Computed values

Q: What does r²SCAN give for MgZn3Sb3 in R-3?
A: The 11 component of the elastic stiffness tensor in Voigt notation is 69.6 GPa, the 12 component of the elastic stiffness tensor in Voigt notation is 38.4 GPa, the 13 component of the elastic stiffness tensor in Voigt notation is 25.6 GPa, the 33 component of the elastic stiffness tensor in Voigt notation is 59.5 GPa, the 44 component of the elastic stiffness tensor in Voigt notation is 16.0 GPa and the 14 component of the elastic stiffness tensor in Voigt notation is 0.0 GPa.

Task: estimate the MS2 result for trigonal LiRuF6 in P312 (ε_biax = +1.2% in the (0001) plane).
Answer: magnetic moment 0.38 Bohr magnetons per atom

Task: estimate the HSE06 result for monoclinic LaSiBO5 in Pc.
Answer: theoretical band gap 6.91 eV

Task: estimate the r2SCAN+rVV10 result for tetragonal CsRb2Cd2Cl7 in I4/mmm.
Answer: valence-band hole effective mass within the ab plane 1.3 m₀ and m*_h,∥c 22 m₀